{"compound": "MgSr₃Zn₈", "space_group": "R3m", "method": "DFT-r2SCAN", "R at λ = 450 nm [%]": 73, "R at λ = 550 nm [%]": 73, "R at λ = 633 nm [%]": 75, "R at λ = 650 nm [%]": 74}
{"compound": "AlCuY", "space_group": "Pnma", "method": "DFT-r2SCAN", "R at λ = 450 nm [%]": 43, "R at λ = 550 nm [%]": 52, "R at λ = 633 nm [%]": 59, "R at λ = 650 nm [%]": 60}
{"compound": "Au₃Ca₂Sr", "space_group": "Cmmm", "method": "DFT-r2SCAN", "R at λ = 450 nm [%]": 34, "R at λ = 550 nm [%]": 35, "R at λ = 633 nm [%]": 61, "R at λ = 650 nm [%]": 65}
{"compound": "YRh2In2", "space_group": "P21/m", "method": "DFT-r2SCAN", "R at λ = 450 nm [%]": 45, "R at λ = 550 nm [%]": 50, "R at λ = 633 nm [%]": 53, "R at λ = 650 nm [%]": 54}
{"compound": "Ga₇La₃Ru₂", "space_group": "Cmmm", "method": "DFT-r2SCAN", "R at λ = 450 nm [%]": 48, "R at λ = 550 nm [%]": 47, "R at λ = 633 nm [%]": 48, "R at λ = 650 nm [%]": 47}
{"compound": "Au₄Cu₈Ga", "space_group": "Pmm2", "method": "DFT-r2SCAN", "R at λ = 450 nm [%]": 57, "R at λ = 550 nm [%]": 66, "R at λ = 633 nm [%]": 74, "R at λ = 650 nm [%]": 75}
{"compound": "SrYZn₂", "space_group": "P4/mmm", "method": "DFT-r2SCAN", "R at λ = 450 nm [%]": 55, "R at λ = 550 nm [%]": 47, "R at λ = 633 nm [%]": 49, "R at λ = 650 nm [%]": 49}
{"compound": "CuGa₅Zr", "space_group": "P4/mmm", "method": "DFT-r2SCAN", "R at λ = 450 nm [%]": 61, "R at λ = 550 nm [%]": 63, "R at λ = 633 nm [%]": 65, "R at λ = 650 nm [%]": 66}
{"compound": "Bi₂Cd", "space_group": "Pnnm", "method": "r2SCAN+rVV10", "R at λ = 450 nm [%]": 58, "R at λ = 550 nm [%]": 66, "R at λ = 633 nm [%]": 67, "R at λ = 650 nm [%]": 67}
{"compound": "Hf₂RhTa", "space_group": "P4/mmm", "method": "DFT-r2SCAN", "R at λ = 450 nm [%]": 45, "R at λ = 550 nm [%]": 57, "R at λ = 633 nm [%]": 61, "R at λ = 650 nm [%]": 62}
{"compound": "InAlSe2", "space_group": "I4/mcm", "method": "r2SCAN+rVV10", "R at λ = 450 nm [%]": 30, "R at λ = 550 nm [%]": 28, "R at λ = 633 nm [%]": 27, "R at λ = 650 nm [%]": 27}
{"compound": "Al₃Pd", "space_group": "P2₁/m", "method": "DFT-r2SCAN", "R at λ = 450 nm [%]": 66, "R at λ = 550 nm [%]": 64, "R at λ = 633 nm [%]": 66, "R at λ = 650 nm [%]": 66}
{"compound": "Ca2LaGa4", "space_group": "Immm", "method": "DFT-r2SCAN", "R at λ = 450 nm [%]": 49, "R at λ = 550 nm [%]": 47, "R at λ = 633 nm [%]": 49, "R at λ = 650 nm [%]": 50}
{"compound": "Sc2ZnC", "space_group": "P63/mmc", "method": "DFT-r2SCAN", "R at λ = 450 nm [%]": 47, "R at λ = 550 nm [%]": 45, "R at λ = 633 nm [%]": 40, "R at λ = 650 nm [%]": 41}
{"compound": "Cu₁₅Zn", "space_group": "P4/mmm", "method": "DFT-r2SCAN", "R at λ = 450 nm [%]": 58, "R at λ = 550 nm [%]": 68, "R at λ = 633 nm [%]": 75, "R at λ = 650 nm [%]": 78}
{"compound": "S₄Sc₃", "space_group": "C2/m", "method": "DFT-r2SCAN", "R at λ = 450 nm [%]": 25, "R at λ = 550 nm [%]": 16, "R at λ = 633 nm [%]": 11, "R at λ = 650 nm [%]": 11}
{"compound": "Ag₃Ca₄Li", "space_group": "Pmm2", "method": "DFT-r2SCAN", "R at λ = 450 nm [%]": 69, "R at λ = 550 nm [%]": 74, "R at λ = 633 nm [%]": 77, "R at λ = 650 nm [%]": 78}
{"compound": "Au₃Ca₂Ga₂", "space_group": "C2/m", "method": "DFT-r2SCAN", "R at λ = 450 nm [%]": 60, "R at λ = 550 nm [%]": 63, "R at λ = 633 nm [%]": 64, "R at λ = 650 nm [%]": 64}
{"compound": "Ru₂Ta₆Ti", "space_group": "C2/m", "method": "DFT-r2SCAN", "R at λ = 450 nm [%]": 58, "R at λ = 550 nm [%]": 60, "R at λ = 633 nm [%]": 59, "R at λ = 650 nm [%]": 59}
{"compound": "A15 Nb3Os", "space_group": "Pm-3n", "method": "DFT-r2SCAN", "R at λ = 450 nm [%]": 64, "R at λ = 550 nm [%]": 64, "R at λ = 633 nm [%]": 62, "R at λ = 650 nm [%]": 62}
{"compound": "In₈IrLa₂", "space_group": "P4/mmm", "method": "DFT-r2SCAN", "R at λ = 450 nm [%]": 59, "R at λ = 550 nm [%]": 66, "R at λ = 633 nm [%]": 65, "R at λ = 650 nm [%]": 64}
{"compound": "Pt₃Sn₄Sr₂Zn", "space_group": "P-4m2", "method": "DFT-r2SCAN", "R at λ = 450 nm [%]": 48, "R at λ = 550 nm [%]": 59, "R at λ = 633 nm [%]": 59, "R at λ = 650 nm [%]": 59}
{"compound": "Ti2Pd5", "space_group": "C2/c", "method": "DFT-r2SCAN", "R at λ = 450 nm [%]": 55, "R at λ = 550 nm [%]": 54, "R at λ = 633 nm [%]": 56, "R at λ = 650 nm [%]": 56}
{"compound": "AuGa₅Sc₆", "space_group": "Cmmm", "method": "DFT-r2SCAN", "R at λ = 450 nm [%]": 51, "R at λ = 550 nm [%]": 55, "R at λ = 633 nm [%]": 55, "R at λ = 650 nm [%]": 55}